Calculated properties

At the the study of doping limits (r²SCAN, against HSE06's band edges) level, LaVO4 in P2_1/c shows a p-type dopability limit above the valence band edge of 1.79 eV, an n-type doping limit (E_CBM − EF) of 0.28 eV and a lower of the n-type and p-type doping limits of 0.28 eV.
At the the study of doping limits (r²SCAN, against HSE06's band edges) level, ZnBe3Te4 in I-42m shows a p-type dopability limit above the valence band edge of -0.80 eV and an n-type doping limit (E_CBM − EF) of 0.83 eV.